Simulation summary

NaSbBr6 in P42/m by r2SCAN+rVV10 => unit cell volume 494.1 Å³, number of atoms in the cell 16